Formula	Space group	System	Functional	Remark	Self-trapping energy [eV]
ordered GaSb0.75As0.25	No. 121	small hole polaron	r2SCAN+rVV10	no self-trapped carrier was found	0.00